DFT results

BaGe$_6$N$_8$ (Imm2) was studied in HSE, where its phonon mean free path at 50% cumulative lattice thermal conductivity at 300 K (BTE, HSE06) equals 28.5 nm, its HSE06-BTE average κ$_{lat}$ at 300 K with no isotope scattering equals 10.31 W/(m K) and its τ$_{4ph}$⁻¹/τ$_{tot}$⁻¹ for heat-carrying phonons at T = 300 K (HSE06, Boltzmann equation) equals 7.6 %.